First-principles data

Crystal  Symmetry  System  Functional  Result
orthorhombic Ru₂PtAl₃  Cmmm, orthorhombic  -  PBEsol+DMFT  Sommerfeld coefficient 3.186 mJ/(mol K²)
cubic TbTe  Fm-3m, cubic  element: Te  r²SCAN+rVV10, harmonic, at constant volume  r²SCAN-calculated harmonic lattice heat capacity Cv at 298 K 48.8 J/(mol K)
hexagonal MgNi₃Rh₃P₄  P-6m2, hexagonal  -  r²SCAN, harmonic, at constant volume  r²SCAN-calculated harmonic lattice heat capacity Cv at 298 K 245 J/(mol K)
cubic IrRh₇  Fm-3m, cubic  -  PBEsol+DMFT  Sommerfeld coefficient 28.480 mJ/(mol K²)
hexagonal ZrTe  P-6m2, hexagonal  -  r2SCAN meta-GGA  lowest q = 0 optical phonon frequency ν_opt (minus sign if imaginary) 197.4 cm⁻¹; mean coefficient of linear thermal expansion at room temperature 8.649 ×10⁻⁶ K⁻¹; overall Grueneisen parameter (T = 300 K) 1.542; Cp at room temperature 48.38 J/(mol K); 298.15 K entropy 69.52 J/(mol K)
Ti6N  P-31c  double counting: fixed, bands: r2scan, kelvin: 600  r²SCAN+DMFT at 600 K with a fixed double counting  magnetic-ion share of the DMFT DOS at the gap edge where that share is smaller (0 if gapless or if a wide band sets the gap) 0.00 %; electronic heat capacity coefficient by DMFT 14 mJ/(mol K²)
orthorhombic AlCrSe₃  Pnma, orthorhombic  -  r2SCAN meta-GGA  CV at 50 K 31.5 J/(mol K); CV at 100 K 69.5 J/(mol K); CV at 200 K 103.0 J/(mol K); CV at 298 K 113.5 J/(mol K); CV at 600 K 122.0 J/(mol K); CV at 1000 K 123.5 J/(mol K)
tetragonal PrPaO₄  I4₁/amd, tetragonal  -  r²SCAN, harmonic  upper bound over lower bound of the lowest forbidden phonon frequency range (DFT-r2SCAN, 1 if there is none) 1.02; zero-point energy (ZPE) calculated with r2SCAN 58.2 meV per atom; phonon entropy at 298 K calculated with r2SCAN 129.6 J/(mol K)
tetragonal ZnRhIn₂  P4/mmm, tetragonal  -  PBEsol+DMFT  Sommerfeld coefficient 3.636 mJ/(mol K²)
orthorhombic PbGeSi₄  Imm2, orthorhombic  -  PET-OMAD-S (machine-learned potential)  lowest q = 0 optical phonon frequency ν_opt (minus sign if imaginary) 54.94 cm⁻¹; mean coefficient of linear thermal expansion at room temperature 3.797 ×10⁻⁶ K⁻¹; overall Grueneisen parameter (T = 300 K) 0.495; Cp at room temperature 130.56 J/(mol K); 298.15 K entropy 172.32 J/(mol K)
monoclinic Tl₃AlCr₂Se₆  C2/m, monoclinic  -  r2SCAN meta-GGA  E above hull 36 meV per atom; cohesive energy Ec 3.41 eV/atom; density of states at the Fermi energy 0.04 per eV per atom; band value of the electronic specific heat coefficient 1.2 mJ/(mol K²); D_calc 7.10 g/cm³; formation enthalpy with spin-orbit coupling -0.711 eV/atom
BiCoFeO5  Pbam  -  r²SCAN+U  E above hull 29 meV per atom; density of states at the Fermi energy 0.17 per eV per atom; band value of the electronic specific heat coefficient 3.12 mJ/(mol K²); D_calc 7.52 g/cm³; formation enthalpy with spin-orbit coupling -1.273 eV/atom
orthorhombic perovskite PrRhO₃  -  -  r2SCAN meta-GGA  entropy of lattice vibrations at 50 K 6.5 J/(mol K); entropy of lattice vibrations at 100 K 26.0 J/(mol K); entropy of lattice vibrations at 200 K 67.5 J/(mol K); entropy of lattice vibrations at 298 K 103.5 J/(mol K); entropy of lattice vibrations at 600 K 180.0 J/(mol K); entropy of lattice vibrations at 1000 K 241.0 J/(mol K)
tetragonal La₂Zn₃GaGe₄  P-4m2, tetragonal  -  r2SCAN meta-GGA  E above hull 74 meV per atom; cohesive energy Ec 3.54 eV/atom; density of states at the Fermi energy 0.30 per eV per atom; band value of the electronic specific heat coefficient 7.1 mJ/(mol K²); D_calc 6.83 g/cm³
ZrZn  Pm-3m  -  ab initio molecular dynamics (r²SCAN, at a learned potential's melting point)  enthalpy of fusion from ab initio molecular dynamics 41.6 kJ/mol; solid-to-liquid volumetric change at the melting point 4.8 %; V_solid at the calculated melting point Tm (ab initio MD) 19.23 Å³/atom; density ρ in the molten state at the predicted melting temperature (ab initio MD) 6.45 g/cm³; atom-averaged self-diffusivity of the melt at the predicted melting point from first-principles molecular dynamics 0.9 10⁻⁵ cm²/s; liquid-phase Fermi-level DOS from first-principles molecular dynamics at the computed melting point 0.84 per eV and atom
tetragonal CrRu₄Al₃  I4/mmm, tetragonal  -  r2SCAN meta-GGA  E above hull 9 meV per atom; cohesive energy Ec 5.47 eV/atom; density of states at the Fermi energy 0.45 per eV per atom; band value of the electronic specific heat coefficient 8.56 mJ/(mol K²); D_calc 8.52 g/cm³
Ti3Rh  Cmcm  (001) surface, 4.4 Å film  PBEsol+DMFT  Sommerfeld coefficient 18.232 mJ/(mol K²)
orthorhombic Na₂HgF₆  Pnnm, orthorhombic  -  harmonic phonons (r²SCAN, with PBEsol's Born charges)  upper bound over lower bound of the lowest forbidden phonon frequency range (DFT-r2SCAN, 1 if there is none) 1.15; zero-point energy (ZPE) calculated with r2SCAN 41.6 meV per atom; phonon entropy at 298 K calculated with r2SCAN 268.2 J/(mol K); r²SCAN-calculated harmonic lattice heat capacity Cv at 298 K 198.9 J/(mol K); CV per unit volume at 298 K (r²SCAN, harmonic) 2.502 MJ/(m³·K)
monoclinic Dy₄Ni₁₀Ga₂₁  C2/m, monoclinic  -  r2SCAN meta-GGA  E above hull 9 meV per atom; density of states at the Fermi energy 0.28 per eV per atom; band value of the electronic specific heat coefficient 23.5 mJ/(mol K²); D_calc 8.52 g/cm³
CrRu2  P63/mmc  (10-10) surface, 3.6 Å film  PBEsol+DMFT  Sommerfeld coefficient 18.051 mJ/(mol K²)
RuIr3Co  -  (001) film, about 10 Å thick (on the ordered crystal's own axes)  PBEsol+DMFT  Sommerfeld coefficient 23.500 mJ/(mol K²)
Cs3Mo2O7Br  P63/mmc  -  r2SCAN meta-GGA  entropy of lattice vibrations at 50 K 94 J/(mol K); entropy of lattice vibrations at 100 K 202 J/(mol K); entropy of lattice vibrations at 200 K 348 J/(mol K); entropy of lattice vibrations at 298 K 450 J/(mol K); entropy of lattice vibrations at 600 K 649 J/(mol K); entropy of lattice vibrations at 1000 K 806 J/(mol K)
orthorhombic Ti₆VBi  Amm2, orthorhombic  -  r2SCAN meta-GGA  E above hull 53 meV per atom; cohesive energy Ec 4.43 eV/atom; density of states at the Fermi energy 0.64 per eV per atom; band value of the electronic specific heat coefficient 12.08 mJ/(mol K²); D_calc 6.31 g/cm³; formation enthalpy with spin-orbit coupling -0.028 eV/atom
tetragonal MgMnPt₆  P4/mmm, tetragonal  -  r2SCAN meta-GGA  E above hull 0.0 meV per atom; cohesive energy Ec 5.45 eV/atom; density of states at the Fermi energy 0.76 per eV per atom; band value of the electronic specific heat coefficient 14.40 mJ/(mol K²); D_calc 17.25 g/cm³; formation enthalpy with spin-orbit coupling -0.545 eV/atom
cubic SrPtSi  P2₁3, cubic  -  r²SCAN+rVV10, harmonic  r2SCAN+rVV10 maximum phonon frequency ω_max 401 cm⁻¹; lattice vibrational entropy at T = 298 K calculated with vdW-corrected r2SCAN 106.2 J/(mol K); most negative phonon frequency with r2SCAN+rVV10 (imaginary shown as negative, 0 if no mode is imaginary) 0 cm⁻¹; one-dimensional root-mean-square displacement of platinum at 0 K from dispersion-corrected r2SCAN 0.03259 angstrom; platinum mean force constant ⟨F⟩ calculated with r2SCAN 182 N/m; r2SCAN rms vibrational amplitude of Pt per Cartesian direction at 298 K 0.085 angstrom
tetragonal Nb₃P  I-4, tetragonal  -  r²SCAN, harmonic  upper bound over lower bound of the lowest forbidden phonon frequency range (DFT-r2SCAN, 1 if there is none) 1.21; zero-point energy (ZPE) calculated with r2SCAN 38.8 meV per atom; phonon entropy at 298 K calculated with r2SCAN 113.2 J/(mol K)
orthorhombic Cr₃SiP  Cmcm, orthorhombic  -  PBEsol+DMFT  Sommerfeld coefficient 18.525 mJ/(mol K²)
AgCuIrF6  P42nm  -  r2SCAN meta-GGA  E above hull 92 meV per atom; cohesive energy Ec 3.63 eV/atom; density of states at the Fermi energy 0.40 per eV per atom; band value of the electronic specific heat coefficient 8.55 mJ/(mol K²); D_calc 6.55 g/cm³; formation enthalpy with spin-orbit coupling -1.514 eV/atom
orthorhombic Y₂AgIn₂  Amm2, orthorhombic  -  r2SCAN meta-GGA  E above hull 36 meV per atom; cohesive energy Ec 3.70 eV/atom; density of states at the Fermi energy 0.71 per eV per atom; band value of the electronic specific heat coefficient 8.40 mJ/(mol K²); D_calc 6.93 g/cm³
trigonal SrMgAu₂Al₂  P-3m1, trigonal  -  r2SCAN meta-GGA  E above hull 0.0 meV per atom; cohesive energy Ec 3.56 eV/atom; density of states at the Fermi energy 0.29 per eV per atom; band value of the electronic specific heat coefficient 4.14 mJ/(mol K²); D_calc 7.14 g/cm³; formation enthalpy with spin-orbit coupling -0.658 eV/atom
Ni9Al2As  P4/mmm  -  r2SCAN meta-GGA  E above hull 17 meV per atom; cohesive energy Ec 4.67 eV/atom; density of states at the Fermi energy 0.48 per eV per atom; band value of the electronic specific heat coefficient 13.7 mJ/(mol K²); D_calc 8.26 g/cm³
tetragonal Ag₄SiO₄  P4₂/n, tetragonal  -  r²SCAN, harmonic  upper bound over lower bound of the lowest forbidden phonon frequency range (DFT-r2SCAN, 1 if there is none) 1.15; zero-point energy (ZPE) calculated with r2SCAN 58.4 meV per atom; phonon entropy at 298 K calculated with r2SCAN 267.3 J/(mol K)